{"compound": "W2TiMoS8", "space_group": "Pmm2", "method": "rev-vdW-DF2", "volume of the conventional unit cell [Å³]": 218.0, "number of atoms in the cell": 12}